Calculated properties

PET-MAD-S 1.6 (machine-learned potential) run on ZrHfN2 in Pmmn finished: unit cell volume = 95.29 Å³, number of formula units Z = 2
SOGGA run on MoN in P-62m finished: cell volume V = 63.06 Å³, number of atoms in the cell = 6